Simulation summary

In16Ga15Si2P31 (Pm) by r2SCANh -> volume of the unit cell (64 atoms) 1458 Å³